Simulation summary

formula, space group, system, theory, remark, result
HfSeH2, R-3m, -, r2SCAN+D3(BJ), -, hole effective mass (harmonic mean over directions) 0.586 m_0
CsH4F5, I41/a, -, DFT (r2SCAN), -, hole effective mass in the ab plane 27 m_0
cubic Li2CdGe, Fm-3m, -, DFT (r2SCAN), -, bulk modulus K 45 GPa
trigonal Ba3TiSn2O9, P-3m1, electrons in the conduction band, r2SCAN with spin–orbit coupling, -, max. power factor/τ (T = 300 K) 11 ×10¹⁰ W/(m K² s); max. power factor/τ (T = 600 K) 17 ×10¹⁰ W/(m K² s); max. power factor/τ (T = 900 K) 20 ×10¹⁰ W/(m K² s)
monoclinic Ba2Fe2Si2C, C2/m, -, DFT (r2SCAN), -, 2p orbital population per C atom (occupied states) 3.5; centre of gravity of the occupied C 2p states with respect to the Fermi energy -2.91 eV
RbScCr2O8, Pnma, -, DFT (r2SCAN), -, energy above the ground-state hull 6 meV atom⁻¹; E_coh 5.24 eV per atom; density 3.25 g cm⁻³
orthorhombic ZrTa3Si2, Fmm2, -, DFT-PBEsol, -, minimum optical phonon frequency ω_min at the Γ point (imaginary modes negative) 105.3 1/cm; electron-phonon interaction constant lambda 0.425; 300 K electron mean free path 4.636 nm
tetragonal BaSr2AlO4F, I4/mcm, Ba vacancy (V_Ba), r2SCAN with HSE06 band edges, -, ZPL position for electron capture by a center of charge -1 4.71 eV; lattice relaxation energy for electron capture by the -1 charge state 1.24 eV; avg. phonon energy (e⁻ capture at q = -1) 58 meV; lower limit of the Huang-Rhys parameter for electron capture at q = -1 21.5; classical electron capture barrier for charge state -1 2.43 eV; emission maximum assuming radiative electron capture by a center of charge -1 3.47 eV
AlInP2(100) (P-4m2) [zincblende (110)]/Ga2AsP(100) (P-4m2) [zincblende (110)] heterojunction, -, -, r2SCAN+rVV10 with dielectric-dependent hybrid r2SCAN band edges, not checked against measurements, valence band discontinuity ΔEv (positive if higher in AlInP2) -0.46 eV; conduction band discontinuity ΔEc (positive if higher in AlInP2) 0.07 eV
orthorhombic LiSc(CN2)2, Pbcn, -, hybrid DFT (HSE06), -, calculated bandgap 4.2 eV
Ba2YGaTe5, Cmc21, "(100) surface, ending in half a plane of Ba2YGaTe5 over Ba2YGaTe5", r2SCAN+rVV10, -, γ_surf 0.7 J m-2
Mg2MnNbO6, P1, -, r2SCAN+U, -, ∂Eg/∂p -17.5 meV/GPa; calculated volume deformation potential of the band gap aV 2.85 eV; calculated rate of change of the minimum vertical gap with the natural logarithm of volume 2.85 eV; d(log moment)/d(log volume) 0.25; bulk modulus B 163 GPa